Calculated properties

crystal; space group; theory; result
YI3; R-3; r2SCAN+rVV10; "number of 4d electrons per yttrium atom in filled states 1.8; number of 5p electrons per iodine atom in filled states 5.3; occupied I 5p band centre relative to the VBM -1.41 eV"
Au3 Ba1 P1; Cmcm; r2SCAN; "number of 5p electrons per barium atom in filled states 6.0; EF-referenced center of mass of the occupied Ba 5p partial DOS -13.35 eV; number of 5d electrons per gold atom in filled states 9.7; EF-referenced center of mass of the occupied Au 5d partial DOS -4.36 eV; number of 3p electrons per phosphorus atom in filled states 4.1; EF-referenced center of mass of the occupied P 3p partial DOS -3.62 eV"
Ca1 Ir1 Sn1 Zn1; C2/m; r2SCAN; "number of 5d electrons per iridium atom in filled states 8.5; EF-referenced center of mass of the occupied Ir 5d partial DOS -2.43 eV; number of 3d electrons per zinc atom in filled states 10; EF-referenced center of mass of the occupied Zn 3d partial DOS -7.18 eV; number of 5s electrons per tin atom in filled states 1.5; EF-referenced center of mass of the occupied Sn 5s partial DOS -7.69 eV"
Ga6 Mg1 Zn1; P4/mmm; r2SCAN; "number of 3d electrons per zinc atom in filled states 9.9; EF-referenced center of mass of the occupied Zn 3d partial DOS -8.03 eV; number of 4s electrons per gallium atom in filled states 1.2; EF-referenced center of mass of the occupied Ga 4s partial DOS -6.38 eV; number of 4p electrons per gallium atom in filled states 2.3; EF-referenced center of mass of the occupied Ga 4p partial DOS -4.00 eV"
Ca1 Mg1 Pt1 Sn1; Cmc21; r2SCAN; "number of 5d electrons per platinum atom in filled states 9.3; EF-referenced center of mass of the occupied Pt 5d partial DOS -3.47 eV; number of 5s electrons per tin atom in filled states 1.6; EF-referenced center of mass of the occupied Sn 5s partial DOS -7.74 eV; number of 5p electrons per tin atom in filled states 3.7; EF-referenced center of mass of the occupied Sn 5p partial DOS -2.80 eV"
Ga5 Pt2 Sc4; P2/m; r2SCAN; "number of 3d electrons per scandium atom in filled states 1.8; EF-referenced center of mass of the occupied Sc 3d partial DOS -2.28 eV; number of 5d electrons per platinum atom in filled states 8.9; EF-referenced center of mass of the occupied Pt 5d partial DOS -3.93 eV; number of 4s electrons per gallium atom in filled states 1.2; EF-referenced center of mass of the occupied Ga 4s partial DOS -6.39 eV"
rocksalt plutonium monophosphide; -; r2SCAN; "number of 6d electrons per plutonium atom in filled states 2.3; number of 5f electrons per plutonium atom in filled states 5.3; EF-referenced center of mass of the occupied Pu 5f partial DOS -0.77 eV; number of 3p electrons per phosphorus atom in filled states 3.5; EF-referenced center of mass of the occupied P 3p partial DOS -2.17 eV"
BaAsN; C2/m; r2SCAN+rVV10; "number of 5p electrons per barium atom in filled states 6.0; EF-referenced center of mass of the occupied Ba 5p partial DOS -13.87 eV; number of 4s electrons per arsenic atom in filled states 1.8; EF-referenced center of mass of the occupied As 4s partial DOS -10.59 eV; number of 4p electrons per arsenic atom in filled states 4.0; EF-referenced center of mass of the occupied As 4p partial DOS -2.63 eV"